Computed values

* TaW7 in No. 12: SevenNet-0 (machine-learned potential) volume 16.4 Å³ per atom
* Sn3Nb5O15 in No. 8: r2SCAN volume 14.1 Å³ per atom